When HgPdMo4 (space group Pmma, orthorhombic) is calculated with DFT (r2SCAN), the total magnetic moment is 0.00 μB per formula unit.